Simulation summary

## Rb₂RuCl₄Br₂ [#139]
DFT-r2SCAN results
volume of the unit cell (18 atoms): 522.7 Å³

## ScPtAuAl intermetallic [#216]
HSEsol+SOC results
unit cell volume: 261.5 Å³
number of atoms in the cell: 16
volume per atom: 16.34 Å³

## Ta3Ru4Cu [Pmmm]
DFT-PBEsol results
volume of the conventional unit cell: 118.4 Å³
number of formula units Z: 1

## CaCu₃Zn₂ intermetallic [#65]
DFT-PBEsol results
unit cell volume (Z = 2): 184.1 Å³
volume per atom: 15.34 Å³

## TaNbW₆ intermetallic [#38]
DFT-r2SCAN results
unit cell volume: 785.1 Å³
number of formula units Z: 6

## Ti₆Si₂CF₆ [#162]
r²SCAN+D3(BJ) results
volume of the unit cell: 206.8 Å³
number of atoms in the cell: 15

## ordered Ga₀.₅Al₀.₅BN₂ [#38]
OFR2 results
cell volume: 132.8 Å³
number of atoms in the cell: 16

## C₆H₈FNO₂ [#76]
HSE06+D3 results
volume of the conventional unit cell: 598.2 Å³
number of atoms in the cell: 72
volume per atom: 8.308 Å³

## lanthanum aluminum fluoride (LaAlF₆) [#225]
DFT-HSE06 results
cell volume V: 567.4 Å³
number of atoms in the cell: 32

## ordered CuZn₀.₅Cd₀.₅VO₄ [#12]
PET-MAD-S 1.6 (machine-learned potential) results
unit-cell volume: 326.5 Å³
number of atoms in the cell: 28
volume per atom: 11.66 Å³

## C₂H₃O₂Br [#4]
r²SCAN+D4 results
unit cell volume: 223.2 Å³
number of atoms in the cell: 16
volume per atom: 13.95 Å³

## thulium nickel sulfide (Tm₂NiS₄) [#227]
DFT-PBE results
unit cell volume (Z = 8): 1243 Å³
volume per atom: 22.20 Å³

## calcium gold arsenide (CaAuAs) [#194]
DFT-PBEsol results
cell volume V (Z = 2): 130.9 Å³

## nickel molybdenum nitride (Ni₃Mo₈N₁₂) [#149]
DFT-r2SCAN results
cell volume V: 230.5 Å³
number of formula units Z: 1

## cesium molybdenum chloride (CsMo₃Cl₇) [#163]
r²SCAN+U+rVV10 results
volume of the unit cell: 1170 Å³
number of formula units Z: 4

## tantalum germanide (Ta₅Ge₃) [#140]
PET-OMAD-S (machine-learned potential) results
cell volume: 519.1 Å³
number of atoms in the cell: 32
volume per atom: 16.22 Å³

## Pt₂Ga intermetallic [#225]
DFT-r2SCAN results
unit cell volume: 197.8 Å³
number of formula units Z: 4
volume per atom: 16.48 Å³

## HfMoS4 [Pm]
SCAN+rVV10 results
volume of the conventional unit cell: 117.7 Å³
number of formula units Z: 1

## Sb25Te12 [P-3m1]
r²SCAN+D4 results
unit cell volume (37 atoms): 1173 Å³

## CsTa₉W₄GaBi₄ [#51]
DFT-r2SCAN results
conventional cell volume: 892.6 Å³
number of formula units Z: 2

## NaAgYInI₆ [#146]
PET-MAD-S 1.6 (machine-learned potential) results
cell volume (hexagonal axes): 1182 Å³
number of atoms in the cell: 30

## cobalt gallium germanide (CoGaGe) [#216]
PET-OMat-S (machine-learned potential) results
cell volume: 181.0 Å³
number of atoms in the cell: 12

## MoPd2 [R-3m]
PET-OMAD-S (machine-learned potential) results
cell volume (hexagonal axes, Z = 3): 132.5 Å³
volume per atom: 14.72 Å³

## radium chromium fluoride (RaCrF₄) [#140]
r²SCAN+U results
volume of the unit cell: 434.2 Å³
number of formula units Z: 4
volume per atom: 18.09 Å³